1. tetragonal Sr2K2AsP [P-4m2]: PET-OMat-S (machine-learned potential) unit cell volume 213.2 Å³, number of atoms in the cell 6, volume per atom 35.53 Å³
2. trigonal PtS2 [P-3m1]: PBE+D3(BJ) unit cell volume (Z = 1) 51.73 Å³
3. CaPdGa2Ge [I4mm]: r2SCAN unit cell volume (Z = 2) 190.9 Å³, volume per atom 19.09 Å³
4. cubic Hf3SiO8 [P-43m]: r2SCAN-L unit cell volume 124.2 Å³, number of formula units Z 1
5. FrMnBr2Cl [Cmcm]: r2SCAN (remark: not the ground state) unit cell volume (20 atoms) 660.3 Å³
6. monoclinic HgAg2SiS3Te [Cm]: PBEsol unit cell volume (16 atoms) 375.4 Å³
7. Ta5V2 [R-3m]: r2SCAN+D3(BJ)-ATM unit cell volume (hexagonal axes, Z = 3) 348.2 Å³
8. β-Nb2C [P-31m]: r2SCAN unit cell volume (9 atoms) 126.4 Å³
9. L10 FeNi [P4/mmm]: revPBE unit cell volume 23.35 Å³, number of formula units Z 1, volume per atom 11.68 Å³
10. InSb-IV [Cmcm]: r2SCAN+rVV10 unit cell volume 670.3 Å³, number of atoms in the cell 24
11. monoclinic MgCuLiS2 [P2/m]: r2SCANh unit cell volume (Z = 2) 156.0 Å³
12. orthorhombic MoWTe4 [Pmma]: r2SCAN+D4 unit cell volume 310.8 Å³, number of atoms in the cell 12
13. CaScO3 [Pnma]: r2SCAN unit cell volume 251.2 Å³, number of formula units Z 4
14. monoclinic Ge2SiN4 [P21/m]: PBEsol unit cell volume 166.0 Å³, number of formula units Z 2, volume per atom 11.86 Å³
15. ZrSiC2 [P63mc]: LDA unit cell volume 102.4 Å³, number of formula units Z 2
16. orthorhombic BiInAu2 [Pmmm]: optPBE-vdW unit cell volume 102.8 Å³, number of atoms in the cell 4